rhombohedral lanthanum selenate (La2(SeO4)3) in R-3c, No. 167 by DFT (r2SCAN) → vibrational free energy F_vib at T = 50 K 67 meV per atom, vibrational free energy F_vib at T = 100 K 63 meV per atom, vibrational free energy F_vib at T = 200 K 47 meV per atom, vibrational free energy F_vib at T = 298 K 23 meV per atom, vibrational free energy F_vib at T = 600 K -86 meV per atom, vibrational free energy F_vib at T = 1000 K -283 meV per atom